Computed values

## InGaSe2Te (space group Cm), -2.25% biaxial strain in the (001) plane, other dimensions held
optPBE-vdW results
computed E_gap: 0.00 eV

## BaMg₆Zn₃ (space group P2₁/m)
DFT (r2SCAN) results
computed E_gap: 0.00 eV

## Rb₄Np₃O₁₀ (space group I4/mmm)
r2SCAN+U results
computed E_gap: 0.00 eV

## FeIrO₃ (space group P6₃/mmc)
DFT (r2SCAN) results
computed E_gap: 0.00 eV

## InGa₃PSb₃ (space group Amm2), (100) plane strained biaxially by -1.5%
PBEsol+SOC results
remark: doubtful: the gap is so narrow that the bands may be crossed or inverted
computed E_gap: 0.03 eV

## FrHPo (space group Amm2)
hybrid DFT (HSE06) results
computed E_gap: 0.00 eV

## FrLi₃Cl₄ (space group Cmcm)
DFT (r2SCAN) results
computed E_gap: 6.00 eV

## In₄BNP₄ (space group R3m), in the Ga₄BNP₄ lattice
TPSS results
computed E_gap: 0.00 eV

## CdGa₄P₄Se (space group R3m)
r2SCAN+SOC results
computed E_gap: 1.61 eV

## C18H20O8P2Pb (space group C2)
hybrid DFT (HSE06) results
computed E_gap: 5.15 eV

## Sn2Si3C4Ge (space group R3m), at 3 GPa
r2SCAN+SOC results
computed E_gap: 0.00 eV

## rock salt AlN, uniaxial strain ∥ [001]: +0.75%
r2SCANh results
computed E_gap: 6.17 eV
expt.: unstrained AlN (2H, P63mc): band gap 6.2 eV (300 K)

## CsNO₂ (space group Amm2)
DFT (r2SCAN) results
computed E_gap: 2.72 eV

## K2VBr4F2 (space group I4/mmm)
r2SCAN+U+rVV10 results
computed E_gap: 1.43 eV

## CsNa2BN2 (space group I4/mmm)
DFT (r2SCAN) results
computed E_gap: 3.04 eV

## K₃NaPu₂O₆ (space group C2/m)
hybrid DFT (HSE06) results
computed E_gap: 2.69 eV

## HfSnS₂Te₂ (space group P3m1), uniaxial strain ∥ [11-20]: +1%
HSE06+D3(BJ) results
computed E_gap: 0.00 eV

## Ni₃S₄ (space group C2/m)
hybrid DFT (HSE06) results
computed E_gap: 0.00 eV

## Pd₄PtAg₅ (space group P-1)
DFT (r2SCAN) results
computed E_gap: 0.00 eV

## GeNb₂MoS₆ (space group P6₃/mcm)
r2SCAN+rVV10 results
computed E_gap: 0.56 eV

## Na3U2PuS6 (space group C2/m)
hybrid DFT (HSE06) results
computed E_gap: 0.42 eV

## Ba₃MoO₆ (space group C2/m), (010) plane strained biaxially by -1%
PBE0+SOC results
computed E_gap: 4.08 eV

## Y4Si3 (space group I-43d)
DFT (r2SCAN) results
computed E_gap: 0.00 eV

## Pd₅Pb (space group C2/m)
HISS results
computed E_gap: 0.00 eV